Simulation summary

According to the Bethe-Salpeter equation (on r2SCAN's bands), strontium tungsten oxide in I4₁/amd (gap: G0W0) has a binding energy of the lowest singlet exciton by the Bethe-Salpeter equation of 2.136 eV, a height of the first bright exciton above the lowest singlet of 301 meV, a separation of the lowest singlet from the first that isn't dark of 88 meV, a total oscillator strength of the first bright exciton of 0.60 per nm³, a best-polarised oscillator strength of the first bright exciton of 1.8 per nm³ and a height of the lowest singlet exciton above the lowest triplet of 593.9 meV.